At the r2SCAN+rVV10 level, BiLa7N2Sb2 (space group I4/mmm) shows a states at the Fermi level of 0.84 per eV per atom. At the r²SCAN level, GaPt8Si2 (space group C2/m) shows a states at the Fermi level of 0.37 per eV per atom. At the r²SCAN level, Ge2Hf6Pd (space group P-62m) shows a states at the Fermi level of 0.71 per eV per atom. At the r2SCAN+rVV10 level, Bi8La4Rh3 (space group P-4m2) shows a states at the Fermi level of 0.71 per eV per atom. At the r²SCAN level, Nb3Sn2Ti2 (space group C2/m) shows a states at the Fermi level of 0.77 per eV per atom. At the r²SCAN level, Cr5N6 (space group P63/mcm) shows a states at the Fermi level of 0.010 per eV per atom. At the r²SCAN level, Al5Zr3 (space group Cmcm) shows a states at the Fermi level of 0.33 per eV per atom. At the r²SCAN level, Au3Cu8 (space group C2/m) shows a states at the Fermi level of 0.28 per eV per atom. At the r²SCAN level, CrFe (space group P4/nmm) shows a states at the Fermi level of 0.79 per eV per atom. According to r²SCAN, Au2U (space group P6/mmm) has a states at the Fermi level of 0.39 per eV per atom. At the r²SCAN level, La2Rh3Ga (space group R-3m) shows a states at the Fermi level of 0.38 per eV per atom. At the r²SCAN level, Y3Sc3CuTe2 (space group P-62m) shows a states at the Fermi level of 1.07 per eV per atom. At the r²SCAN level, Ag2Pd5Sc (space group I4/mmm) shows a states at the Fermi level of 0.39 per eV per atom. According to r²SCAN, AmPd2 (space group Fd-3m) has a states at the Fermi level of 0.72 per eV per atom. At the r²SCAN level, As2BiZr5 (space group I4/mcm) shows a states at the Fermi level of 0.49 per eV per atom. According to r²SCAN, In4Mg2ScSr (space group R-3m) has a states at the Fermi level of 0.42 per eV per atom. According to r²SCAN, Sc2Zn6Si3 (space group P-62m) has a states at the Fermi level of 0.21 per eV per atom. At the r2SCAN+rVV10 level, Cr2Cs3Se4 (space group C2/c) shows a states at the Fermi level of 0.23 per eV per atom. At the r²SCAN level, Al2BaGaMg (space group Imm2) shows a states at the Fermi level of 0.36 per eV per atom. At the r²SCAN level, Ba2Pd3In (space group R-3m) shows a states at the Fermi level of 0.64 per eV per atom. At the r²SCAN level, Al5Ir4Rh (space group P4/mmm) shows a states at the Fermi level of 0.19 per eV per atom. At the r²SCAN level, La9AlSn2 (space group P4/mmm) shows a states at the Fermi level of 1.25 per eV per atom. According to r²SCAN, As3W2 (space group C2/m) has a states at the Fermi level of 0.33 per eV per atom. At the r2SCAN+U level, Am3Mn4O12Y (space group Pm) shows a states at the Fermi level of 0.033 per eV per atom. At the r²SCAN level, YZr5 (space group Amm2) shows a states at the Fermi level of 0.64 per eV per atom. According to r²SCAN, Ba3MgTe2O9 (space group P-3m1) has a states at the Fermi level of 0.009 per eV per atom. According to r²SCAN, Mg3MoPt12 (space group P4/mmm) has a states at the Fermi level of 0.80 per eV per atom. According to r²SCAN, Al3Cu2Mn2 (space group Cmmm) has a states at the Fermi level of 0.34 per eV per atom. According to r²SCAN, C2Hf4Sb (space group Cmcm) has a states at the Fermi level of 0.26 per eV per atom. According to r²SCAN, CrCuNi2 (space group P4/mmm) has a states at the Fermi level of 0.58 per eV per atom. According to r²SCAN, copper(I) arsenide (Cu3As) (space group Pmmn) has a states at the Fermi level of 0.19 per eV per atom. According to r²SCAN, Y5Zn4In (space group P4/mmm) has a states at the Fermi level of 0.84 per eV per atom.